{"formula": "cubic ZrO2 (111)/Ac2O3 (0001) interface", "xc": "r²SCAN+rVV10", "work of separation W_sep [J m⁻²]": 1.16, "shortest nearest-neighbor distance across the interface [Å]": 1.98, "interface dipole potential [eV]": 0.52}
{"formula": "InNbO4 (110)/In2O3 (110) interface", "xc": "r²SCAN+rVV10", "work of separation W_sep [J m⁻²]": 2.31, "shortest nearest-neighbor distance across the interface [Å]": 2.00, "interface dipole potential [eV]": 1.10}
{"formula": "4H SiC (11-20)/tetragonal ZrO2 (001) interface", "xc": "r²SCAN+rVV10", "work of separation W_sep [J m⁻²]": 3.83, "shortest nearest-neighbor distance across the interface [Å]": 1.67, "interface dipole potential [eV]": 0.61}
{"formula": "ZnGa2O4 (110)/cubic La2O3 (110) interface", "xc": "r²SCAN+rVV10", "work of separation W_sep [J m⁻²]": 1.44, "shortest nearest-neighbor distance across the interface [Å]": 1.86, "interface dipole potential [eV]": 2.34}